DFT results

r2SCAN+rVV10 run on BaAg2Hg2O4 (P4/nbm) finished: volumetric mass density = 8.45 g/cc, crystal binding energy relative to isolated atoms = 3.36 eV/atom
r2SCAN+D4 run on YH2S2I (P21/m) finished: volumetric mass density = 3.75 g/cc, energy relative to competing phases = -6 meV per atom
PET-MAD, anharmonic (SCPH), at 300 K, on a structure that the potential relaxed and DFT didn't run on BeZn₂P₂ (P4₂/nmc), temperature: 300 finished: SCPH atomic volume at room temperature using a machine learning interatomic potential = 16.35 A^3/atom
DFT-r2SCAN run on Cs₂(N₃)(OH) (Pnma) finished: average volume per atom = 20.6 A^3/atom
DFT-r2SCAN run on Hf₂Ti₃Ni₂Os₃ (Pmma) finished: calculated band-gap energy = 0.00 eV
GW (G0W0@r2SCAN) run on Mg4ScO4N (I4/mmm) finished: calculated band-gap energy = 2.70 eV
r2SCAN+rVV10 run on Tl₂BaGeTe₄ (I4̄2m) finished: shear modulus = 5 GPa, modulus of elasticity in tension = 14.1 GPa
r2SCAN+U run on Ca₂OsVO₆ (P2₁/c) finished: volumetric mass density = 6.15 g/cc, energy relative to competing phases = 41 meV per atom